Computed values

Within GGA-PBE, zinc tin antimonide [No. 122] is found to have a unit cell volume (16 atoms) of 523.2 Å³. BaSn2Sb2 [No. 164] was studied in GGA-PBEsol, where its unit cell volume equals 169.9 Å³ and its number of formula units Z equals 1.